Crystal	Symmetry	Theory	Result
rhombohedral Li6MoO6	No. 148	PET-MAD-S 1.6 (machine-learned potential)	cell volume V (hexagonal axes, 39 atoms) 362.6 Å³
Zn4SSeTe2	P3m1	r2SCAN meta-GGA	volume of the conventional unit cell 198.3 Å³; number of formula units Z 1